Q: What does r2SCAN+rVV10 with HSE06 band edges give for the point defect Na_Ba in rock-salt barium monotelluride (defect formation energy minimized over growth conditions) (remark: further charges may be stable)?
A: The defect formation energy E^f for a mid-gap Fermi level is 0.18 eV.

Q: What does r2SCAN+rVV10 with HSE06 band edges give for Dy vacancy in TlDySe2 [R-3m] (in the growth that favours it most)?
A: The defect formation energy E^f for a mid-gap Fermi level is -1.34 eV.

Task: estimate the r2SCAN with HSE06 band edges result for the point defect V_S in Cd1 Cu2 Ge1 S2 Se2 [#42] (defect formation energy minimized over growth conditions) (remark: further charges may be stable).
Answer: defect formation energy E^f for a mid-gap Fermi level 1.47 eV

Task: estimate the r2SCAN+rVV10 with HSE06 band edges result for the point defect Se_Ge in ordered GeTe₀.₅Se₀.₅ [#160] (Wyck. 3a, frac. coords. 0 0 0.17, most defect-favoring growth limit) (remark: further charges may be stable).
Answer: defect formation energy E^f for a mid-gap Fermi level 0.39 eV

Q: What does r2SCAN+rVV10 with HSE06 band edges give for the point defect V_Li in C₂₀H₄₄Li₂N₄ [#2] (chemical potential limit: equilibrium with host decomposition phases)?
A: The defect formation energy E^f for a mid-gap Fermi level is 0.57 eV.

Q: What does r2SCAN with HSE06 band edges give for the point defect Hᵢ in beta-tungsten silicide (defect formation energy minimized over growth conditions)?
A: The defect formation energy E^f for a mid-gap Fermi level is 2.83 eV.

Q: What does r2SCAN with HSE06 band edges give for Li on Zn's site in CdZn7Se8 [F-43m] (site 4b at 0.5 0.5 0.5, in the growth that favours it most)?
A: The defect formation energy E^f for a mid-gap Fermi level is -0.06 eV.

Q: What does r2SCAN with HSE06 band edges give for K on Ba's site in BaGeOF4 [Pbcm] (in the growth that favours it most) (remark: further charges may be stable)?
A: The defect formation energy E^f for a mid-gap Fermi level is 0.10 eV.

Q: What does r2SCAN with HSE06 band edges give for interstitial O in SrWO4 [P4/nbm] (in the growth that favours it most) (remark: further charges may be stable)?
A: The defect formation energy E^f for a mid-gap Fermi level is 2.77 eV.

Task: estimate the r2SCAN+rVV10 with HSE06 band edges result for the point defect Br_Se in La10 Se19 [#86] (Wyck. 2a, frac. coords. 0.25 0.25 0.25, most defect-favoring growth limit).
Answer: defect formation energy E^f for a mid-gap Fermi level 0.14 eV

Q: What does r2SCAN+rVV10 with HSE06 band edges give for the point defect V_Sc in Na3 Nd1 Sc2 Te6 [#12] (defect formation energy minimized over growth conditions) (remark: further charges may be stable)?
A: The defect formation energy E^f for a mid-gap Fermi level is 1.20 eV.

Q: What does r2SCAN with HSE06 band edges give for the point defect Fe_Ba in As1 B1 Ba3 O3 [#194] (Wyckoff site 2b, x = 0, y = 0, z = 0.25, growth conditions minimizing the defect formation energy)?
A: The defect formation energy E^f for a mid-gap Fermi level is 2.79 eV.

Task: estimate the r2SCAN with HSE06 band edges result for the point defect F_Te in ordered ZnTe₀.₅S₀.₅ [#8] (Wyck. 2a, frac. coords. 0.43 0 0.79, most defect-favoring growth limit).
Answer: defect formation energy E^f for a mid-gap Fermi level 1.19 eV

Task: estimate the r2SCAN with HSE06 band edges result for the point defect P_S in In1 P1 S1 Zn1 [#160] (defect formation energy minimized over growth conditions).
Answer: defect formation energy E^f for a mid-gap Fermi level -0.08 eV

Task: estimate the r2SCAN with HSE06 band edges result for C on As's site in chalcopyrite ZnSiAs2 [I-42d] (in the growth that favours it most).
Answer: defect formation energy E^f for a mid-gap Fermi level 1.60 eV

Task: estimate the r2SCAN with HSE06 band edges result for the point defect Liᵢ in CdSO₄·H₂O [#14] (defect formation energy minimized over growth conditions) (remark: further charges may be stable).
Answer: defect formation energy E^f for a mid-gap Fermi level 0.70 eV